Calculated properties

## VP5O15 [Pc]
r²SCAN+rVV10 results
unit-cell volume: 530.5 Å³
number of atoms in the cell: 42

## Cd3Sn3S4Se2 [P3m1]
PET-OMat-S (machine-learned potential) results
unit-cell volume: 285.4 Å³
number of formula units Z: 1
volume per atom: 23.78 Å³

## wurtzite tin carbide
LDA results
unit-cell volume: 61.69 Å³
number of formula units Z: 2

## Zr2O3(NO3)2 [C2/m]
r²SCAN+rVV10 results
unit-cell volume: 831.0 Å³
number of formula units Z: 4

## α-gallium nitride
BEEF-vdW results
unit-cell volume: 47.52 Å³
number of atoms in the cell: 4

## V5Cr4Al [P4/mmm]
r2SCAN results
unit-cell volume: 131.2 Å³
number of atoms in the cell: 10

## Sc4CoCu2Ga intermetallic [R-3m]
PET-OMat-S (machine-learned potential) results
unit-cell volume (hexagonal axes, Z = 3): 410.7 Å³

## Nd2MgIr2 intermetallic [Immm]
r2SCAN results
unit-cell volume (10 atoms): 223.5 Å³

## K2TeO2F4 [I4/m]
r2SCAN results
unit-cell volume: 307.4 Å³
number of atoms in the cell: 18

## lanthanum hafnium niobium nitride LaHf2NbN4 [P21/m]
r2SCAN results
unit-cell volume: 203.5 Å³
number of atoms in the cell: 16

## AuMg3Zn2 intermetallic [Amm2]
r2SCAN results
unit-cell volume: 206.7 Å³
number of formula units Z: 2

## CsAsSeS5 [Pmn21]
r²SCAN+rVV10 results
unit-cell volume (16 atoms): 466.6 Å³